Computed values

YGeSe (space group P4/nmm, no. 129)
functional: DFT-r2SCAN
G: 47.6 GPa
elastic modulus: 119 GPa
lateral contraction ratio ν: 0.24
D_calc: 5.90 g/cm3
modulus of hydrostatic compression: 76.6 GPa
universal anisotropic index: 0.45

CaPd4As3 (space group P4/mmm, no. 123)
functional: DFT-r2SCAN
G: 29.5 GPa
elastic modulus: 81.3 GPa
lateral contraction ratio ν: 0.38
D_calc: 7.90 g/cm3
modulus of hydrostatic compression: 112 GPa
universal anisotropic index: 0.58

NiPdAl (space group P4/nmm, no. 129)
functional: DFT-r2SCAN
G: 30.4 GPa
elastic modulus: 86.0 GPa
lateral contraction ratio ν: 0.42
D_calc: 8.07 g/cm3
modulus of hydrostatic compression: 169 GPa
universal anisotropic index: 33

ScMnNiGe2 (space group I-4m2, no. 119)
functional: DFT-r2SCAN
G: 50.3 GPa
elastic modulus: 132 GPa
lateral contraction ratio ν: 0.31
D_calc: 6.40 g/cm3
modulus of hydrostatic compression: 114 GPa
universal anisotropic index: 0.07